{"formula": "Zr2Ti3Si4", "sg": "P21/c", "xc": "anisotropic Eliashberg theory in r2SCAN", "anisotropic Eliashberg Tc with the r2SCAN functional (incl. SOC correction, if any) [K]": 0.0}
{"formula": "tetragonal Cu8Ni4Sr", "sg": "I4/mmm", "xc": "anisotropic Eliashberg theory in r2SCAN", "anisotropic Eliashberg Tc with the r2SCAN functional (incl. SOC correction, if any) [K]": 0.0}